Simulation summary

## TaNiTe$_5$ [Cmcm], conduction electrons
HSE06 with spin–orbit coupling results
highest power factor over relaxation time (300 K): 0.016 ×10¹⁰ W/(m K² s)
highest power factor over relaxation time (600 K): 0.11 ×10¹⁰ W/(m K² s)
highest power factor over relaxation time (900 K): 0.29 ×10¹⁰ W/(m K² s)

## sulvanite-type copper tantalum sulfide, conduction electrons
HSE06 with spin–orbit coupling results
highest power factor over relaxation time (300 K): 17 ×10¹⁰ W/(m K² s)
highest power factor over relaxation time (600 K): 33 ×10¹⁰ W/(m K² s)
highest power factor over relaxation time (900 K): 40 ×10¹⁰ W/(m K² s)

## inverse perovskite Ba$_3$SiO, conduction electrons
r2SCAN with spin–orbit coupling results
remark: The undoped crystal's own electrons and holes change the coefficient by 10 μV/K or more up to 10¹⁹ per cm³ at 600 K and up to 10¹⁹ at 900 K, and the second set's often at heavier doping and lower temperature too. Those values hang on the gap, and on giving electrons and holes the same relaxation time. r2SCAN usually makes a gap too narrow. HSE06 gives these bands a gap of 0.60 eV
highest power factor over relaxation time (300 K): 5.4 ×10¹⁰ W/(m K² s)
highest power factor over relaxation time (600 K): 17 ×10¹⁰ W/(m K² s)
highest power factor over relaxation time (900 K): 30 ×10¹⁰ W/(m K² s)

## Ba$_2$NdBiO$_6$ [C2/m], conduction electrons
DFT-HSE06 results
highest power factor over relaxation time (with a coefficient of at least 100 microvolt per K, 300 K): 3.1 ×10¹⁰ W/(m K² s)
highest power factor over relaxation time (with a coefficient of at least 100 microvolt per K, 600 K): 20 ×10¹⁰ W/(m K² s)

## monoclinic yttrium oxytungstate, conduction electrons
r2SCAN with spin–orbit coupling results
remark: The electrons are so heavy that they may hop rather than move in bands, which the calculation assumes
highest power factor over relaxation time (300 K): 8.3 ×10¹⁰ W/(m K² s)

## cadmium tetraphosphide [P2$_1$/c], conduction electrons
HSE06 with spin–orbit coupling results
highest power factor over relaxation time (300 K): 7.6 ×10¹⁰ W/(m K² s)
highest power factor over relaxation time (600 K): 21 ×10¹⁰ W/(m K² s)
highest power factor over relaxation time (900 K): 39 ×10¹⁰ W/(m K² s)

## La$_4$Ti$_3$O$_{12}$ [R$\bar{3}$], hole transport
r2SCAN with spin–orbit coupling results
highest power factor over relaxation time (300 K): 19 ×10¹⁰ W/(m K² s)
highest power factor over relaxation time (600 K): 24 ×10¹⁰ W/(m K² s)
highest power factor over relaxation time (900 K): 25 ×10¹⁰ W/(m K² s)

## Ag2B2SeS3 [C2], electrons
HSE06 with spin–orbit coupling results
highest power factor over relaxation time (with a coefficient of at least 100 microvolt per K, 300 K): 2.5 ×10¹⁰ W/(m K² s)
highest power factor over relaxation time (with a coefficient of at least 100 microvolt per K, 600 K): 7.4 ×10¹⁰ W/(m K² s)
highest power factor over relaxation time (with a coefficient of at least 100 microvolt per K, 900 K): 27 ×10¹⁰ W/(m K² s)

## Ba$_3$Sc$_2$S$_6$ [I4/mmm], hole transport
HSE06 with spin–orbit coupling results
highest power factor over relaxation time (300 K): 4.8 ×10¹⁰ W/(m K² s)
highest power factor over relaxation time (600 K): 11 ×10¹⁰ W/(m K² s)
highest power factor over relaxation time (900 K): 20 ×10¹⁰ W/(m K² s)

## Ba$_4$Mg(CN$_2$)$_4$F$_2$ [P2$_1$/c], conduction electrons
r2SCAN with spin–orbit coupling results
highest power factor over relaxation time (300 K): 7.4 ×10¹⁰ W/(m K² s)
highest power factor over relaxation time (600 K): 12 ×10¹⁰ W/(m K² s)
highest power factor over relaxation time (900 K): 13 ×10¹⁰ W/(m K² s)

## chalcopyrite cadmium germanium phosphide, hole transport
HSE06 with spin–orbit coupling results
highest power factor over relaxation time (with a coefficient of at least 100 microvolt per K, 300 K): 8.4 ×10¹⁰ W/(m K² s)
highest power factor over relaxation time (with a coefficient of at least 100 microvolt per K, 600 K): 36 ×10¹⁰ W/(m K² s)

## CdSb-type zinc monoantimonide, hole transport
HSE06 with spin–orbit coupling results
highest power factor over relaxation time (300 K): 4.3 ×10¹⁰ W/(m K² s)
highest power factor over relaxation time (600 K): 11 ×10¹⁰ W/(m K² s)
highest power factor over relaxation time (900 K): 20 ×10¹⁰ W/(m K² s)

## Ag$_2$CdSnSe$_3$S [Cm], hole transport
HSE06 with spin–orbit coupling results
highest power factor over relaxation time (with a coefficient of at least 100 microvolt per K, 300 K): 6.9 ×10¹⁰ W/(m K² s)

## ordered Cd$_{0.5}$Zn$_{0.5}$Se [I$\bar{4}$2d], hole transport
HSE06 with spin–orbit coupling results
highest power factor over relaxation time (300 K): 6.7 ×10¹⁰ W/(m K² s)
highest power factor over relaxation time (600 K): 24 ×10¹⁰ W/(m K² s)
highest power factor over relaxation time (900 K): 49 ×10¹⁰ W/(m K² s)

## SrTi(AsO4)2 [C2/m], electrons
r2SCAN with spin–orbit coupling results
highest power factor over relaxation time (300 K): 7.7 ×10¹⁰ W/(m K² s)
highest power factor over relaxation time (600 K): 14 ×10¹⁰ W/(m K² s)
highest power factor over relaxation time (900 K): 19 ×10¹⁰ W/(m K² s)

## BaSnGe$_3$O$_9$ [P$\bar{6}$c2], conduction electrons
r2SCAN with spin–orbit coupling results
highest power factor over relaxation time (300 K): 2.6 ×10¹⁰ W/(m K² s)
highest power factor over relaxation time (600 K): 7.0 ×10¹⁰ W/(m K² s)
highest power factor over relaxation time (900 K): 13 ×10¹⁰ W/(m K² s)

## Zn$_2$Ga$_2$O$_5$ [R3m], hole transport
r2SCAN with spin–orbit coupling results
highest power factor over relaxation time (300 K): 19 ×10¹⁰ W/(m K² s)
highest power factor over relaxation time (600 K): 38 ×10¹⁰ W/(m K² s)
highest power factor over relaxation time (900 K): 51 ×10¹⁰ W/(m K² s)

## B20 PtAl [P213], holes
r2SCAN with spin–orbit coupling results
remark: The undoped crystal's own electrons and holes change the coefficient by 10 μV/K or more up to 10²¹ per cm³ at 300 K, up to 10²¹ at 600 K and up to 10²¹ at 900 K, and the second set's often at heavier doping and lower temperature too. Those values hang on the overlap, and on giving electrons and holes the same relaxation time. HSE06 gives these bands no gap
highest power factor over relaxation time (300 K): 12 ×10¹⁰ W/(m K² s)
highest power factor over relaxation time (600 K): 33 ×10¹⁰ W/(m K² s)
highest power factor over relaxation time (900 K): 48 ×10¹⁰ W/(m K² s)

## Pb$_2$Se$_5$ [P1], hole transport
r2SCAN with spin–orbit coupling results
remark: The undoped crystal's own electrons and holes change the coefficient by 10 μV/K or more up to 10¹⁸ per cm³ at 300 K, up to 10¹⁹ at 600 K and up to 10²⁰ at 900 K, and the second set's often at heavier doping and lower temperature too. Those values, of which some even have their sign reversed, hang on the gap, and on giving electrons and holes the same relaxation time. r2SCAN usually makes a gap too narrow. HSE06 gives these bands a gap of 0.59 eV
highest power factor over relaxation time (with a coefficient of at least 100 microvolt per K, 300 K): 5.0 ×10¹⁰ W/(m K² s)

## Cu$_2$HgSiSe$_3$S [Cm], conduction electrons
r2SCAN with spin–orbit coupling results
remark: The undoped crystal's own electrons and holes change the coefficient by 10 μV/K or more up to 10¹⁸ per cm³ at 600 K and up to 10¹⁹ at 900 K, and the second set's often at heavier doping and lower temperature too. Those values hang on the gap, and on giving electrons and holes the same relaxation time. r2SCAN usually makes a gap too narrow. HSE06 gives these bands a gap of 1.05 eV
highest power factor over relaxation time (with a coefficient of at least 100 microvolt per K, 300 K): 1.2 ×10¹⁰ W/(m K² s)
highest power factor over relaxation time (with a coefficient of at least 100 microvolt per K, 600 K): 9.9 ×10¹⁰ W/(m K² s)

## bixbyite dysprosia, hole transport
r2SCAN with spin–orbit coupling results
remark: The holes are so heavy that they may hop rather than move in bands, which the calculation assumes
highest power factor over relaxation time (300 K): 13 ×10¹⁰ W/(m K² s)
highest power factor over relaxation time (600 K): 15 ×10¹⁰ W/(m K² s)
highest power factor over relaxation time (900 K): 16 ×10¹⁰ W/(m K² s)

## Ag$_4$TiSe$_4$ [I$\bar{4}$2m], hole transport
HSE06 with spin–orbit coupling results
highest power factor over relaxation time (300 K): 9.8 ×10¹⁰ W/(m K² s)
highest power factor over relaxation time (600 K): 27 ×10¹⁰ W/(m K² s)
highest power factor over relaxation time (900 K): 43 ×10¹⁰ W/(m K² s)

## chalcopyrite ZnSnAs2 [I-42d], holes
HSE06 with spin–orbit coupling results
highest power factor over relaxation time (300 K): 7.8 ×10¹⁰ W/(m K² s)
highest power factor over relaxation time (600 K): 28 ×10¹⁰ W/(m K² s)
highest power factor over relaxation time (900 K): 55 ×10¹⁰ W/(m K² s)

## Bi$_2$AsS$_2$ [C2/m], hole transport
HSE06 with spin–orbit coupling results
highest power factor over relaxation time (300 K): 3.0 ×10¹⁰ W/(m K² s)
highest power factor over relaxation time (600 K): 5.9 ×10¹⁰ W/(m K² s)
highest power factor over relaxation time (900 K): 7.9 ×10¹⁰ W/(m K² s)